First-principles data

Na2Hf(BO3)2 (No. 148)
functional: r2SCAN
5d orbital population per Hf atom (occupied states): 1.7
Hf 5d-band center vs. VBM (occupied states): -3.51 eV
2p orbital population per B atom (occupied states): 1.0
B 2p-band center vs. VBM (occupied states): -4.22 eV
2p orbital population per O atom (occupied states): 5.0
O 2p-band center vs. VBM (occupied states): -2.48 eV

RbCdFeBr5 (No. 15)
functional: r2SCAN+U+rVV10
4p orbital population per Br atom (occupied states): 5.6
Br 4p-band center vs. VBM (occupied states): -1.88 eV

C14H26Cl8Cu2N4O2 (No. 2)
functional: r2SCAN+rVV10
2p orbital population per C atom (occupied states): 2.7
C 2p-band center vs. VBM (occupied states): -5.60 eV
2p orbital population per O atom (occupied states): 5.0
O 2p-band center vs. VBM (occupied states): -5.37 eV
3p orbital population per Cl atom (occupied states): 5.6
Cl 3p-band center vs. VBM (occupied states): -1.68 eV

Rb3InSe3 (No. 12)
functional: r2SCAN+rVV10
4p orbital population per Rb atom (occupied states): 6.0
Rb 4p-band center vs. VBM (occupied states): -10.39 eV
5s orbital population per In atom (occupied states): 1.0
In 5s-band center vs. VBM (occupied states): -5.31 eV
5p orbital population per In atom (occupied states): 1.7
4p orbital population per Se atom (occupied states): 5.0

La2Cu5Ga (No. 63)
functional: r2SCAN
5d orbital population per La atom (occupied states): 2.4
occupied La 5d band centre relative to EF: -2.39 eV
4f orbital population per La atom (occupied states): 0.2
occupied La 4f band centre relative to EF: -1.81 eV
3d orbital population per Cu atom (occupied states): 9.7
occupied Cu 3d band centre relative to EF: -3.05 eV

Pr5Mg41 (No. 87)
functional: r2SCAN
5d orbital population per Pr atom (occupied states): 3.1
occupied Pr 5d band centre relative to EF: -1.18 eV

SrHfF6 (No. 14)
functional: r2SCAN
5d orbital population per Hf atom (occupied states): 1.4
Hf 5d-band center vs. VBM (occupied states): -2.39 eV
2p orbital population per F atom (occupied states): 5.6
F 2p-band center vs. VBM (occupied states): -1.27 eV

Ni6Zn2Al (No. 189)
functional: r2SCAN
3d orbital population per Ni atom (occupied states): 9.0
occupied Ni 3d band centre relative to EF: -1.69 eV
3d orbital population per Zn atom (occupied states): 10
occupied Zn 3d band centre relative to EF: -7.35 eV
3p orbital population per Al atom (occupied states): 2.5
occupied Al 3p band centre relative to EF: -4.36 eV

Y8GeTe3S3 (No. 166)
functional: r2SCAN+rVV10
5s orbital population per Te atom (occupied states): 1.6
occupied Te 5s band centre relative to EF: -12.51 eV
5p orbital population per Te atom (occupied states): 4.5
occupied Te 5p band centre relative to EF: -4.12 eV
3p orbital population per S atom (occupied states): 4.6
occupied S 3p band centre relative to EF: -5.49 eV

Cu2C3N3H5I2 (No. 2)
functional: r2SCAN+rVV10
3d orbital population per Cu atom (occupied states): 9.8
Cu 3d-band center vs. VBM (occupied states): -1.44 eV
2p orbital population per C atom (occupied states): 2.8
C 2p-band center vs. VBM (occupied states): -6.90 eV
2p orbital population per N atom (occupied states): 2.7
N 2p-band center vs. VBM (occupied states): -6.28 eV

C18H26Mo4N6O14 (No. 2)
functional: r2SCAN+rVV10
2p orbital population per N atom (occupied states): 3.4
N 2p-band center vs. VBM (occupied states): -4.54 eV
1s orbital population per H atom (occupied states): 0.7
H 1s-band center vs. VBM (occupied states): -4.58 eV
4d orbital population per Mo atom (occupied states): 3.4
Mo 4d-band center vs. VBM (occupied states): -4.17 eV

Fe(HF2)F2 (No. 15)
functional: r2SCAN+U+rVV10
3d orbital population per Fe atom (occupied states): 5.5
Fe 3d-band center vs. VBM (occupied states): -5.00 eV
1s orbital population per H atom (occupied states): 0.3
H 1s-band center vs. VBM (occupied states): -6.65 eV
2p orbital population per F atom (occupied states): 5.6
F 2p-band center vs. VBM (occupied states): -2.28 eV

Zr5ZnGe3 (No. 193)
functional: r2SCAN
4d orbital population per Zr atom (occupied states): 3.2
occupied Zr 4d band centre relative to EF: -1.79 eV
3d orbital population per Zn atom (occupied states): 9.9
occupied Zn 3d band centre relative to EF: -7.52 eV
4s orbital population per Ge atom (occupied states): 1.4
occupied Ge 4s band centre relative to EF: -8.76 eV

Ti2GaC MAX phase (No. 194)
functional: r2SCAN
3d orbital population per Ti atom (occupied states): 2.8
occupied Ti 3d band centre relative to EF: -2.27 eV
4s orbital population per Ga atom (occupied states): 1.2
occupied Ga 4s band centre relative to EF: -5.82 eV
4p orbital population per Ga atom (occupied states): 2.3
occupied Ga 4p band centre relative to EF: -2.44 eV

LaAuOSe (No. 4)
functional: r2SCAN+rVV10
5d orbital population per La atom (occupied states): 1.3
La 5d-band center vs. VBM (occupied states): -3.40 eV
4f orbital population per La atom (occupied states): 0.2
La 4f-band center vs. VBM (occupied states): -2.62 eV
5d orbital population per Au atom (occupied states): 9.6
Au 5d-band center vs. VBM (occupied states): -3.54 eV

ordered Cd0.5Zn0.5O (No. 31)
functional: r2SCAN
4d orbital population per Cd atom (occupied states): 9.9
Cd 4d-band center vs. VBM (occupied states): -6.85 eV
3d orbital population per Zn atom (occupied states): 9.9
Zn 3d-band center vs. VBM (occupied states): -4.52 eV
2p orbital population per O atom (occupied states): 5.4
O 2p-band center vs. VBM (occupied states): -2.54 eV